Calculated properties

formula, space group, theory, result
Br3 Cl1 F2 Rb2, P4/nmm, r2SCAN, unit cell volume 463.4 Å³; number of formula units Z 2
MnAu14Sn intermetallic, P4/mmm, MACE-MPA-0 (machine-learned potential), unit cell volume 293.2 Å³; number of formula units Z 1
V2MoH (vanadium molybdenum hydride), I-4m2, r2SCAN, cell volume V (8 atoms) 89.44 Å³
magnesium indium selenide, I-42m, PBEsol, unit cell volume (Z = 2) 387.1 Å³
Cu2NbAs2 (copper niobium arsenide), P-3m1, WC, conventional cell volume (Z = 1) 81.16 Å³
As3 Ba8 Sb1, Amm2, GAM, conventional cell volume 1027 Å³; number of formula units Z 2
Pb2ZrRuO6, Fm-3m, SevenNet-0 (machine-learned potential), volume of the conventional unit cell (40 atoms) 547.2 Å³
Ag1 La1 O1 Se1, P4/nmm, PBEsol, unit cell volume 153.1 Å³; number of formula units Z 2; volume per atom 19.14 Å³
HfSnS4 (hafnium tin sulfide), Imma, r2SCAN, unit cell volume 563.1 Å³; number of formula units Z 4; volume per atom 23.46 Å³
GaAlNBi, P3m1, OFR2, conventional cell volume (Z = 1) 78.01 Å³
Cu2NiAlSe4, I-4, r2SCAN, cell volume V 333.8 Å³; number of formula units Z 2
CaMgGe, P63mc, PBEsol, cell volume V (Z = 2) 136.1 Å³